compound; symmetry; system; method; volume [Å³/atom]
rhombohedral Hf₃Si₃N₈; R3; (0001) biaxial strain, ε = +4.5%; MS2; 12.2